r2SCAN+rVV10 predicts that La4C2Br5 (Immm) has a field gradient Vzz (C) of -2.18 ×10²¹ V/m² and a field gradient's asymmetry (C) of 0.20.
r²SCAN predicts that zeta′-Au5Sn has a resistivity at 300 K of 16.0 μΩ cm.
r2SCAN+rVV10 predicts that amorphous Zn48Al26In19Sn7 oxide (remark: a learned potential made the glass) has a density of 5.275 g/cm³, a Young's modulus of 105.156 GPa, a mean coordination of the cations of 4.585, a mean bond length of 1.978 Å and a formation energy of -2.079 eV/atom.
PBEsol+D3 predicts that Mg2STe (I-42d) has a volume of 27.2 Å³ per atom.
r²SCAN predicts that the point defect Mo_W (site 4 of 4) in NbW4AlN6 (P3m1) (Mo doping level: 6.25%) (remark: doubtful: the cells may differ in a second way, such as a distortion that only some of them made, so their differences needn't come from the stated change) has a lattice constant a of 2.984 Å, a lattice constant c of 18.26 Å, a mean distance from the doped site to its 4 nearest neighbours of 2.041 Å and a change in volume per atom of 0.123 %.
Boltzmann equation in r2SCAN predicts that ZrSnO4 (Cmmm) (temperature: 300, grain: 20) has a mean lattice thermal conductivity at 300 K by the Boltzmann equation in r2SCAN of 29.49 W/(m K), a lattice thermal conductivity in its worst direction at 300 K by the Boltzmann equation in r2SCAN of 23.72 W/(m K), a ratio of the best direction's lattice thermal conductivity to the worst's at 300 K by the Boltzmann equation in r2SCAN of 1.66, a mean width of the phonons, as a share of their frequency, at 300 K by the Boltzmann equation in r2SCAN of 1.28 %, a share of the lattice thermal conductivity that is tunnelling between modes at 300 K by the Boltzmann equation in r2SCAN of 1.14 % and a mean lattice thermal conductivity in r2SCAN at 300 K in grains of 20 nm of 9.4 W/(m K).
r²SCAN predicts that GdScS3 (Pnma) has a quadrupole coupling size (Sc) of 6.74 MHz and a highest NQR line (Sc) of 1.31 MHz.
r²SCAN gives Y6Pt2N (P21/c) an electrons outside the atoms per formula unit of 0.41.